AgGaGeSe₄ (space group No. 82) (calculated at 300 K) was studied in r2SCAN+rVV10, where its third- to second-order force ratio F3/F2 in percent at classical thermal displacements equals 19, its percentage share of four-phonon interactions in the scattering of heat-conducting phonons equals 16 and its percentage contribution of tunneling to thermal conductivity equals 3.
KV(SO₄)₂ (space group No. 148) (calculated at 600 K) was studied in r2SCAN+U, where its third- to second-order force ratio F3/F2 in percent at classical thermal displacements equals 19, its percentage share of four-phonon interactions in the scattering of heat-conducting phonons equals 29 and its percentage contribution of tunneling to thermal conductivity equals 35.
Within DFT-r2SCAN, Ba3CaRu2O9 (space group P-3m1) (at 600 K) is found to have a third- to second-order force ratio F3/F2 in percent at classical thermal displacements of 21, a percentage share of four-phonon interactions in the scattering of heat-conducting phonons of 14 and a percentage contribution of tunneling to thermal conductivity of 22.
Within DFT-r2SCAN, monoclinic double perovskite Sr₂YNbO₆ (calculated at 600 K) is found to have a third- to second-order force ratio F3/F2 in percent at classical thermal displacements of 21, a percentage share of four-phonon interactions in the scattering of heat-conducting phonons of 19 and a percentage contribution of tunneling to thermal conductivity of 41.
La2CuFeO6 (space group R-3) (at 300 K) was studied in r2SCAN+U, where its third- to second-order force ratio F3/F2 in percent at classical thermal displacements equals 15, its percentage share of four-phonon interactions in the scattering of heat-conducting phonons equals 16 and its percentage contribution of tunneling to thermal conductivity equals 17.
BiFe(BO₃)₂ (space group No. 148) (calculated at 300 K) was studied in r2SCAN+U, where its third- to second-order force ratio F3/F2 in percent at classical thermal displacements equals 14, its percentage share of four-phonon interactions in the scattering of heat-conducting phonons equals 8 and its percentage contribution of tunneling to thermal conductivity equals 9.
GdInO3 (space group P63cm) (at 300 K) was studied in DFT-r2SCAN, where its third- to second-order force ratio F3/F2 in percent at classical thermal displacements equals 16, its percentage share of four-phonon interactions in the scattering of heat-conducting phonons equals 3 and its percentage contribution of tunneling to thermal conductivity equals 4.
Mg₂ZnN₂ (space group No. 139) (calculated at 300 K) was studied in DFT-r2SCAN, where its third- to second-order force ratio F3/F2 in percent at classical thermal displacements equals 16, its percentage share of four-phonon interactions in the scattering of heat-conducting phonons equals 7 and its percentage contribution of tunneling to thermal conductivity equals 1.
CuSb₃(PO₄)₆ (space group No. 146) (calculated at 300 K) was studied in DFT-r2SCAN, where its third- to second-order force ratio F3/F2 in percent at classical thermal displacements equals 13, its percentage share of four-phonon interactions in the scattering of heat-conducting phonons equals 31 and its percentage contribution of tunneling to thermal conductivity equals 28.
Sr₆N₂Te₃ (space group No. 167) (calculated at 300 K) was studied in r2SCAN+rVV10, where its third- to second-order force ratio F3/F2 in percent at classical thermal displacements equals 16, its percentage share of four-phonon interactions in the scattering of heat-conducting phonons equals 7 and its percentage contribution of tunneling to thermal conductivity equals 14.
Ca₄TiN₄ (space group No. 2) (calculated at 300 K) was studied in DFT-r2SCAN, where its third- to second-order force ratio F3/F2 in percent at classical thermal displacements equals 14, its percentage share of four-phonon interactions in the scattering of heat-conducting phonons equals 8 and its percentage contribution of tunneling to thermal conductivity equals 12.
Within r2SCAN+rVV10, Ba2AuTe2F2 (space group P-4m2) (at 300 K) is found to have a third- to second-order force ratio F3/F2 in percent at classical thermal displacements of 28, a percentage share of four-phonon interactions in the scattering of heat-conducting phonons of 9 and a percentage contribution of tunneling to thermal conductivity of 5.
CaAl₂Se₄ (space group No. 66) (calculated at 300 K) was studied in r2SCAN+rVV10, where its third- to second-order force ratio F3/F2 in percent at classical thermal displacements equals 16, its percentage share of four-phonon interactions in the scattering of heat-conducting phonons equals 10 and its percentage contribution of tunneling to thermal conductivity equals 7.
TiSnS₃ (space group No. 62) (calculated at 300 K) was studied in r2SCAN+rVV10, where its third- to second-order force ratio F3/F2 in percent at classical thermal displacements equals 19, its percentage share of four-phonon interactions in the scattering of heat-conducting phonons equals 16 and its percentage contribution of tunneling to thermal conductivity equals 17.
Within DFT-r2SCAN, PtAg₃ (space group No. 221) (calculated at 300 K) is found to have a third- to second-order force ratio F3/F2 in percent at classical thermal displacements of 21, a percentage share of four-phonon interactions in the scattering of heat-conducting phonons of 12 and a percentage contribution of tunneling to thermal conductivity of 5.
Within DFT-r2SCAN, SrAg₂P₄O₁₂ (space group No. 125) (calculated at 600 K) is found to have a third- to second-order force ratio F3/F2 in percent at classical thermal displacements of 19, a percentage share of four-phonon interactions in the scattering of heat-conducting phonons of 25 and a percentage contribution of tunneling to thermal conductivity of 44.
Within r2SCAN+rVV10, BaGa₂Te₄ (space group No. 125) (calculated at 300 K) is found to have a third- to second-order force ratio F3/F2 in percent at classical thermal displacements of 20, a percentage share of four-phonon interactions in the scattering of heat-conducting phonons of 8 and a percentage contribution of tunneling to thermal conductivity of 5.
Within DFT-r2SCAN, SrPd₃O₆ (space group No. 65) (calculated at 300 K) is found to have a third- to second-order force ratio F3/F2 in percent at classical thermal displacements of 14, a percentage share of four-phonon interactions in the scattering of heat-conducting phonons of 6 and a percentage contribution of tunneling to thermal conductivity of 1.
SrCaZnAsP (space group No. 36) (calculated at 300 K) was studied in DFT-r2SCAN, where its third- to second-order force ratio F3/F2 in percent at classical thermal displacements equals 18, its percentage share of four-phonon interactions in the scattering of heat-conducting phonons equals 8 and its percentage contribution of tunneling to thermal conductivity equals 7.
Al₃AsSe₃ (space group No. 8) (calculated at 300 K) was studied in r2SCAN+rVV10, where its third- to second-order force ratio F3/F2 in percent at classical thermal displacements equals 17, its percentage share of four-phonon interactions in the scattering of heat-conducting phonons equals 13 and its percentage contribution of tunneling to thermal conductivity equals 0.00.
β-NaAlO₂ (calculated at 300 K) was studied in DFT-r2SCAN, where its third- to second-order force ratio F3/F2 in percent at classical thermal displacements equals 16, its percentage share of four-phonon interactions in the scattering of heat-conducting phonons equals 8 and its percentage contribution of tunneling to thermal conductivity equals 6.
Within DFT-r2SCAN, Cu₃VTeS₃ (space group No. 160) (calculated at 600 K) is found to have a third- to second-order force ratio F3/F2 in percent at classical thermal displacements of 28, a percentage share of four-phonon interactions in the scattering of heat-conducting phonons of 20 and a percentage contribution of tunneling to thermal conductivity of 2.
Within DFT-r2SCAN, Mg2TiO4 (space group P4122) (at 600 K) is found to have a third- to second-order force ratio F3/F2 in percent at classical thermal displacements of 21, a percentage share of four-phonon interactions in the scattering of heat-conducting phonons of 7 and a percentage contribution of tunneling to thermal conductivity of 19.
AcHS (space group P63/mmc) (at 600 K) was studied in DFT-r2SCAN, where its third- to second-order force ratio F3/F2 in percent at classical thermal displacements equals 23, its percentage share of four-phonon interactions in the scattering of heat-conducting phonons equals 13 and its percentage contribution of tunneling to thermal conductivity equals 3.